Computed values

Calculations on Au1 Ba1 Ga2 Mg1 (Imm2) with r²SCAN yield a plasma frequency of 4.35 eV, a rms Fermi velocity of 6.07 ×10⁵ m/s, a resistivity times mean free path of 17.4 ×10⁻¹⁶ Ω m², a lowest plasma frequency of 4.12 eV, a highest plasma frequency of 4.59 eV and a resistivity times mean free path along best axis of 15.7 ×10⁻¹⁶ Ω m².
With r²SCAN, we obtain for Ag1 Cu1 Sn1 (F$\bar{4}$3m) a plasma frequency of 8.37 eV, a rms Fermi velocity of 12.1 ×10⁵ m/s and a resistivity times mean free path of 8.60 ×10⁻¹⁶ Ω m².
With r2SCAN+rVV10, we obtain for CaY2Sb2 (P4/mbm) a plasma frequency of 1.52 eV, a rms Fermi velocity of 3.21 ×10⁵ m/s, a resistivity times mean free path of 72.2 ×10⁻¹⁶ Ω m², a lowest plasma frequency of 1.27 eV, a highest plasma frequency of 1.63 eV and a resistivity times mean free path along best axis of 64.8 ×10⁻¹⁶ Ω m².
Calculations on Ba5 F1 Ge3 (I4/mcm) with r²SCAN yield a plasma frequency of 1.65 eV, a rms Fermi velocity of 2.21 ×10⁵ m/s, a resistivity times mean free path of 47.4 ×10⁻¹⁶ Ω m², a lowest plasma frequency of 0.76 eV, a highest plasma frequency of 1.95 eV and a resistivity times mean free path along best axis of 37.0 ×10⁻¹⁶ Ω m².
With r²SCAN, we obtain for MgPd2Zn2Ga2 (R-3m) a plasma frequency of 7.00 eV, a rms Fermi velocity of 11.4 ×10⁵ m/s, a resistivity times mean free path of 11.9 ×10⁻¹⁶ Ω m², a lowest plasma frequency of 4.13 eV, a highest plasma frequency of 8.06 eV and a resistivity times mean free path along best axis of 9.18 ×10⁻¹⁶ Ω m².
With r²SCAN, we obtain for Ca2 Mg2 Zn1 (C2/c) a plasma frequency of 3.78 eV, a rms Fermi velocity of 4.72 ×10⁵ m/s, a resistivity times mean free path of 17.6 ×10⁻¹⁶ Ω m², a lowest plasma frequency of 2.92 eV, a highest plasma frequency of 4.48 eV and a resistivity times mean free path along best axis of 12.9 ×10⁻¹⁶ Ω m².
Calculations on Sr2AgZn4Ga3 (P-4m2) with r²SCAN yield a plasma frequency of 4.98 eV, a rms Fermi velocity of 6.75 ×10⁵ m/s, a resistivity times mean free path of 14.9 ×10⁻¹⁶ Ω m², a lowest plasma frequency of 4.25 eV, a highest plasma frequency of 5.31 eV and a resistivity times mean free path along best axis of 13.1 ×10⁻¹⁶ Ω m².
Calculations on Mg1 Rh6 Ti5 (Immm) with r²SCAN yield a plasma frequency of 3.49 eV, a rms Fermi velocity of 2.63 ×10⁵ m/s, a resistivity times mean free path of 11.6 ×10⁻¹⁶ Ω m², a lowest plasma frequency of 2.83 eV, a highest plasma frequency of 3.94 eV and a resistivity times mean free path along best axis of 9.62 ×10⁻¹⁶ Ω m².
With r²SCAN, we obtain for Sc4RuPd3 (P4/mmm) a plasma frequency of 5.41 eV, a rms Fermi velocity of 6.53 ×10⁵ m/s, a resistivity times mean free path of 11.6 ×10⁻¹⁶ Ω m², a lowest plasma frequency of 4.85 eV, a highest plasma frequency of 6.39 eV and a resistivity times mean free path along best axis of 9.10 ×10⁻¹⁶ Ω m².
Calculations on Cu4 Sc1 Si4 Zr2 (Immm) with r²SCAN yield a plasma frequency of 3.22 eV, a rms Fermi velocity of 4.20 ×10⁵ m/s, a resistivity times mean free path of 21.5 ×10⁻¹⁶ Ω m², a lowest plasma frequency of 2.51 eV, a highest plasma frequency of 3.81 eV and a resistivity times mean free path along best axis of 14.3 ×10⁻¹⁶ Ω m².
With r²SCAN, we obtain for Li4 Mg1 O8 Rh3 (R$\bar{3}$m) a plasma frequency of 0.40 eV, a rms Fermi velocity of 1.19 ×10⁵ m/s, a resistivity times mean free path of 414 ×10⁻¹⁶ Ω m², a lowest plasma frequency of 0.03 eV, a highest plasma frequency of 0.49 eV and a resistivity times mean free path along best axis of 277 ×10⁻¹⁶ Ω m².
Calculations on Ga1 Ni1 Ta4 (I422) with r²SCAN yield a plasma frequency of 3.19 eV, a rms Fermi velocity of 2.60 ×10⁵ m/s, a resistivity times mean free path of 13.5 ×10⁻¹⁶ Ω m², a lowest plasma frequency of 3.17 eV, a highest plasma frequency of 3.22 eV and a resistivity times mean free path along best axis of 13.1 ×10⁻¹⁶ Ω m².
With r²SCAN, we obtain for Pt2 W1 Zn1 (P4/mmm) a plasma frequency of 5.96 eV, a rms Fermi velocity of 6.53 ×10⁵ m/s, a resistivity times mean free path of 10.5 ×10⁻¹⁶ Ω m², a lowest plasma frequency of 5.18 eV, a highest plasma frequency of 6.31 eV and a resistivity times mean free path along best axis of 9.42 ×10⁻¹⁶ Ω m².
With r²SCAN, we obtain for Al1 B2 Ru5 Ti2 (P4/mbm) a plasma frequency of 3.63 eV, a rms Fermi velocity of 3.44 ×10⁵ m/s, a resistivity times mean free path of 14.9 ×10⁻¹⁶ Ω m², a lowest plasma frequency of 2.48 eV, a highest plasma frequency of 5.22 eV and a resistivity times mean free path along best axis of 8.48 ×10⁻¹⁶ Ω m².
Calculations on Ag4 Au1 Zn5 (P4/mmm) with r²SCAN yield a plasma frequency of 8.75 eV, a rms Fermi velocity of 13.9 ×10⁵ m/s, a resistivity times mean free path of 9.17 ×10⁻¹⁶ Ω m², a lowest plasma frequency of 8.48 eV, a highest plasma frequency of 8.89 eV and a resistivity times mean free path along best axis of 8.76 ×10⁻¹⁶ Ω m².
With r²SCAN, we obtain for C1 O2 Ti3 (Fddd) a plasma frequency of 3.06 eV, a rms Fermi velocity of 3.05 ×10⁵ m/s, a resistivity times mean free path of 17.2 ×10⁻¹⁶ Ω m², a lowest plasma frequency of 2.41 eV, a highest plasma frequency of 3.76 eV and a resistivity times mean free path along best axis of 11.8 ×10⁻¹⁶ Ω m².
With r²SCAN, we obtain for La3N2Se (Cmcm) a plasma frequency of 1.64 eV, a rms Fermi velocity of 2.59 ×10⁵ m/s, a resistivity times mean free path of 52.4 ×10⁻¹⁶ Ω m², a lowest plasma frequency of 1.54 eV, a highest plasma frequency of 1.78 eV and a resistivity times mean free path along best axis of 40.3 ×10⁻¹⁶ Ω m².
Calculations on Au3 Mg3 Sr1 (P6$_3$/m) with r²SCAN yield a plasma frequency of 4.05 eV, a rms Fermi velocity of 7.26 ×10⁵ m/s, a resistivity times mean free path of 23.1 ×10⁻¹⁶ Ω m², a lowest plasma frequency of 2.90 eV, a highest plasma frequency of 5.69 eV and a resistivity times mean free path along best axis of 12.6 ×10⁻¹⁶ Ω m².
Calculations on La1 Pa1 Rb2 Te4 (P2/m) with r2SCAN+rVV10 yield a plasma frequency of 0.64 eV, a rms Fermi velocity of 1.50 ×10⁵ m/s, a resistivity times mean free path of 197 ×10⁻¹⁶ Ω m², a lowest plasma frequency of 0.31 eV, a highest plasma frequency of 0.83 eV and a resistivity times mean free path along best axis of 119 ×10⁻¹⁶ Ω m².
Calculations on Fe1 Mn5 Nb6 (Immm) with r²SCAN yield a plasma frequency of 3.38 eV, a rms Fermi velocity of 3.85 ×10⁵ m/s, a resistivity times mean free path of 20.1 ×10⁻¹⁶ Ω m², a lowest plasma frequency of 3.34 eV, a highest plasma frequency of 3.43 eV and a resistivity times mean free path along best axis of 17.7 ×10⁻¹⁶ Ω m².
With r²SCAN, we obtain for Sr2Ir4Ga3Ge (P-4m2) a plasma frequency of 3.97 eV, a rms Fermi velocity of 5.03 ×10⁵ m/s, a resistivity times mean free path of 16.7 ×10⁻¹⁶ Ω m², a lowest plasma frequency of 2.62 eV, a highest plasma frequency of 4.49 eV and a resistivity times mean free path along best axis of 13.1 ×10⁻¹⁶ Ω m².
Calculations on B1 C3 La3 (Cmcm) with r²SCAN yield a plasma frequency of 0.40 eV, a rms Fermi velocity of 1.83 ×10⁵ m/s, a resistivity times mean free path of 603 ×10⁻¹⁶ Ω m², a lowest plasma frequency of 0.19 eV, a highest plasma frequency of 0.52 eV and a resistivity times mean free path along best axis of 350 ×10⁻¹⁶ Ω m².
With r²SCAN, we obtain for As1 Ru6 V5 (Immm) a plasma frequency of 1.83 eV, a rms Fermi velocity of 1.65 ×10⁵ m/s, a resistivity times mean free path of 26.1 ×10⁻¹⁶ Ω m², a lowest plasma frequency of 1.46 eV, a highest plasma frequency of 2.07 eV and a resistivity times mean free path along best axis of 21.9 ×10⁻¹⁶ Ω m².
With r2SCAN+rVV10, we obtain for SbAs (antimony arsenide) (C2/m) a plasma frequency of 1.17 eV, a rms Fermi velocity of 5.66 ×10⁵ m/s, a resistivity times mean free path of 214 ×10⁻¹⁶ Ω m², a lowest plasma frequency of 0.98 eV, a highest plasma frequency of 1.32 eV and a resistivity times mean free path along best axis of 176 ×10⁻¹⁶ Ω m².